DFT results

## Al₂ZnTi₆ [No. 12]
r²SCAN results
log moment slope with log volume: 5.00
hydrostatic bulk modulus: 118 GPa

## GaPdNi [No. 129]
r²SCAN results
mean Bader basin volume (Ni): 11.5 Å³
mean Bader basin volume (Pd): 17.1 Å³
mean Bader basin volume (Ga): 11.4 Å³

## Au/InGaAs₂(001) Schottky contact
r²SCAN results
interface energy: 0.435 J/m²

## ZnNi₂Sc₃ [No. 123]
r²SCAN results
lowest optical phonon at the zone centre (negative if imaginary): 93.67 cm⁻¹

## CoNa₆Br₈ [No. 225]
r²SCAN results
net moment: 0.00 μB per atom

## NbCs₂Te₃ [No. 63]
r²SCAN+rVV10 results
electrons per atom (filled shells, Cs 5p): 6.0
band centre from the valence band top (filled shells, Cs 5p): -9.22 eV
electrons per atom (filled shells, Nb 4d): 4.1
band centre from the valence band top (filled shells, Nb 4d): -2.24 eV
electrons per atom (filled shells, Te 5s): 1.8
band centre from the valence band top (filled shells, Te 5s): -10.84 eV

## Sn₂Sr₆ON [No. 225]
r²SCAN+rVV10 results
states at the Fermi level: 0.50 per eV per atom

## MoTa₄Se₉S [No. 160]
r²SCAN+rVV10 results
log moment slope with log volume: 1.30
hydrostatic bulk modulus: 37.0 GPa

## Li₃Na₅Br₈ [No. 166]
r²SCAN results
energy above hull: 15 meV/atom
cohesive energy: 3.07 eV/atom
density: 3.33 g/cm³

## β-Ga₂Se₃ [No. 9], interstitial hydrogen (Hᵢ), Δμ at the growth limit of lowest defect ΔHf
r²SCAN with HSE06 band edges results
formation energy with Fermi level in mid gap: 1.23 eV

## SnY₁₄Li₂Si₁₅ [No. 25], non-spin-polarized
r²SCAN results
density: 4.31 g/cm³
cohesive energy: 5.00 eV/atom
states at Fermi level: 0.456 per eV per atom

## Bi₂Sc₂K₂S [No. 139]
r²SCAN+rVV10 results
mean Bader charge (K): 0.75 e
mean Bader charge (Sc): 1.60 e
mean Bader charge (Bi): -1.60 e
mean Bader charge (S): -1.51 e

## CaIrPt [Imma]
r²SCAN results
cohesive energy with spin-orbit coupling: 5.30 eV/atom

## SrCo2Sb2 [I4/mmm], (101) surface, 4.0 Å film
r²SCAN results
mean distance to the nearest neighbour: 2.585 Å
distance between the film's outermost nuclei: 3.511 Å
shortest distance between two atoms: 2.476 Å

## NiN2Se2 [C2/m], electrons
r²SCAN + SOC results
remark: The undoped crystal's own electrons and holes change the coefficient by 10 μV/K or more up to 10²⁰ per cm³ at 300 K, up to 10²¹ at 600 K and up to 10²¹ at 900 K, and the second set's often at heavier doping and lower temperature too. Those values hang on the gap, and on giving electrons and holes the same relaxation time. r2SCAN usually makes a gap too narrow. HSE06 gives these bands a gap of 0.30 eV
Seebeck coefficient at 600 K (doping 1e+18 per cm³): -76 μV/K
Seebeck coefficient at 600 K (doping 1e+19 per cm³): -82 μV/K
Seebeck coefficient at 600 K (doping 1e+20 per cm³): -134 μV/K
Seebeck coefficient at 600 K (doping 1e+21 per cm³): -168 μV/K

## ZnMg₃O₄ [No. 47], under an applied pressure of 4 GPa
PBEsol results
lowest optical phonon at the zone centre (negative if imaginary): 157.5 cm⁻¹
mean lattice thermal conductivity at 300 K: 22.43 W/(m K)
mean lattice thermal conductivity at 300 K with a single isotope of each element: 23.35 W/(m K)

## WMnLaSrO₆ [No. 82]
r²SCAN+U results
remark: has imaginary modes
most imaginary phonon frequency: -115 cm-1
highest phonon frequency: 809 cm-1

## InAu₂Pd₅Ca₂ [No. 127]
r²SCAN results
reflectance (450 nm): 51 %
reflectance (550 nm): 51 %
reflectance (633 nm): 51 %
reflectance (650 nm): 51 %

## Ir3RhAl4 [I4/mmm], (100) surface, 10.6 Å film
r²SCAN results
remark: doubtful
density of states within about 0.2 eV of the Fermi level: 0.297 states/eV per atom

## LiNaCO₃ [No. 1], (010) face, outermost layer Li, subsurface Li and O, from the bulk band edges
HSE06 results
surface electron affinity: -0.35 eV

## CdS [No. 186], indium dopant on a cadmium site (In_{Cd}), Wyckoff site 2a, (x, y, z) = (0, 0, 0), atomic chemical potentials minimizing the defect formation energy
r²SCAN+rVV10 with HSE06 band edges results
formation energy with Fermi level at valence band top (charge +1): -1.65 eV
formation energy with Fermi level at valence band top (charge 0): 0.51 eV

## Zn₂Cu₂Ca₃Sb₄ [No. 164], (0001) face
r²SCAN results
surface energy: 0.34 J/m²

## SNF [No. 114], under an applied pressure of 1 GPa
PET-MAD-S 1.6+D3(BJ) (machine-learned potential) results
lowest optical phonon at the zone centre (negative if imaginary): 59.54 cm⁻¹

## Am₂O₂Cl [No. 164]
r²SCAN results
absorption of a small sphere in water (400 to 700 nm): 6.1 μm²/μm³